Calculated properties

CrP [P6_3/mmc, #194] was studied in r2SCAN meta-GGA, where its unscreened Drude plasma frequency ħω_p equals 2.82 eV, its lowest plasmon excitation energy equals 20.55 eV, its solar absorptance of an opaque sample equals 54 %, its luminous transmittance of a 10 nm thick film equals 32 % and its mean interband ε″ (800–2500 nm) equals 20.